Crystal  Symmetry  Method  Current spin polarisation (positive for majority spin) [%]  ω_p,min over all directions [eV]  Maximum plasma frequency over all directions [eV]  ρ × λ [10⁻¹⁶ Ω m²]  Resistivity times electron mean free path along the axis where the product is smallest [10⁻¹⁶ Ω m²]  Resistivity scaling figure of merit ρ_0 × λ (worst axis) [10⁻¹⁶ Ω m²]
Hf3BeN  Cmcm  r2SCAN  0.00  2.63  5.20  13.7  7.9  25.4
Mo1 S2 Sn2  Amm2, no. 38  r2SCAN  0.00  1.31  8.01  14.2  9.7  128.6